Q: What does DFT-PBEsol give for Ba5BiSbO2 in Cm?
A: The cell volume (Z = 2) is 594.9 Å³.

Q: What does DFT-PBEsol give for HfTaHgC in R3m?
A: The volume of the conventional unit cell (hexagonal axes, Z = 3) is 190.1 Å³.

Q: What does DFT-HSE06 give for In4N3Sb in Pmm2?
A: The cell volume V (Z = 1) is 151.5 Å³.

Task: estimate the SG4 result for Ca3Au2Zn2Sb4 in P-3m1.
Answer: cell volume V (Z = 1) 272.7 Å³

Q: What does MACE-MPA-0 (machine-learned potential) give for BaV2O6 in C222?
A: The unit cell volume is 905.4 Å³ and the number of atoms in the cell is 54.

Q: What does DFT-PBE give for Cs2NaMnCl6 in P42/mnm?
A: The cell volume V is 588.0 Å³ and the number of formula units Z is 2.

Task: estimate the DFT-r2SCAN result for Y2CuHfO6 in C2/m.
Answer: cell volume V (20 atoms) 260.8 Å³

Q: What does PET-OMAD-S (machine-learned potential) give for Nb3Mo3PtAl in R3?
A: The volume of the conventional unit cell (hexagonal axes, Z = 3) is 383.2 Å³.

Q: What does PET-OMat-S (machine-learned potential) give for SrAl2Y in Fm-3m?
A: The volume of the conventional unit cell is 424.9 Å³ and the number of formula units Z is 4.

Q: What does HSE06+D3 give for CdIn2GeN4 in I-42m?
A: The cell volume V is 221.9 Å³, the number of formula units Z is 2 and the volume per atom is 13.87 Å³.

Task: estimate the DFT-PBEsol result for Pt4NiCu5 in C2/m.
Answer: unit-cell volume 256.7 Å³ and number of atoms in the cell 20

Q: What does r2SCAN+rVV10 give for BaPtBiO6 in P312?
A: The volume of the conventional unit cell is 146.0 Å³ and the number of atoms in the cell is 9.

Task: estimate the DFT-r2SCAN result for Cs4HgP2 in R-3m.
Answer: cell volume (hexagonal axes, Z = 3) 953.4 Å³ and volume per atom 45.40 Å³

Task: estimate the DFT-PBEsol result for CaAl2 in R-3m.
Answer: cell volume V (hexagonal axes) 210.7 Å³ and number of atoms in the cell 9

Q: What does DFT-PBEsol give for In4ScAlAs6 in P3m1?
A: The volume of the unit cell (Z = 1) is 326.3 Å³.

Task: estimate the DFT-r2SCAN result for Ag4Pt2GaSi in P-6m2.
Answer: cell volume V 138.1 Å³ and number of formula units Z 1

Task: estimate the GFN1-xTB (tight binding) result for SnGeC14 in P-4m2.
Answer: volume of the conventional unit cell 116.9 Å³, number of formula units Z 1 and volume per atom 7.307 Å³

Q: What does DFT-r2SCAN give for Rb2ZrTe3O12 in R-3m?
A: The unit cell volume (hexagonal axes, 54 atoms) is 823.0 Å³ and the volume per atom is 15.24 Å³.

Q: What does PBE0 give for CsRb2F6 in Immm?
A: The unit cell volume is 388.1 Å³ and the number of formula units Z is 2.

Q: What does DFT-PBEsol give for SrZn2Sb2 in P-3m1?
A: The conventional cell volume is 132.3 Å³ and the number of formula units Z is 1.

Task: estimate the DFT-r2SCAN result for Pd2Au5AgHg in Cm.
Answer: cell volume V 311.0 Å³, number of atoms in the cell 18 and volume per atom 17.28 Å³

Q: What does DFT-PBEsol give for CdSrHg2 in Fm-3m?
A: The cell volume is 401.7 Å³, the number of atoms in the cell is 16 and the volume per atom is 25.11 Å³.

Task: estimate the MS2 result for RhAu3 in Pm-3m.
Answer: volume of the conventional unit cell 65.16 Å³, number of atoms in the cell 4 and volume per atom 16.29 Å³

Q: What does r2SCAN+U give for Cs5Rb2Ni2F11 in I4mm?
A: The unit cell volume (40 atoms) is 806.0 Å³.

Task: estimate the DFT-r2SCAN result for Mg2Pd5Ag5 in C2/m.
Answer: volume of the unit cell (24 atoms) 386.6 Å³

Task: estimate the DFT-PBEsol result for full-Heusler ScPd2Sn.
Answer: unit cell volume (16 atoms) 274.1 Å³ and volume per atom 17.13 Å³

Task: estimate the DFT-r2SCAN result for Ti2RhN in R-3m.
Answer: unit cell volume (hexagonal axes) 147.6 Å³ and number of formula units Z 3

Task: estimate the DFT-r2SCAN result for ScAl3N4 in Amm2.
Answer: unit cell volume 182.6 Å³ and number of formula units Z 2

Task: estimate the DFT (LDA) result for CuPt-ordered GaAlAs2.
Answer: unit-cell volume (hexagonal axes) 273.0 Å³, number of formula units Z 3 and volume per atom 22.75 Å³

Task: estimate the DFT-r2SCAN result for Hg4STe3 in P3m1.
Answer: unit-cell volume 264.9 Å³ and number of formula units Z 1

Task: estimate the MACE-MPA-0 (machine-learned potential) result for Cs2PdF6 in Fm-3m.
Answer: unit cell volume (36 atoms) 823.0 Å³ and volume per atom 22.86 Å³

Task: estimate the PET-OMAD-S (machine-learned potential) result for TiMoGe2Si2 in C2.
Answer: conventional cell volume 171.6 Å³ and number of formula units Z 2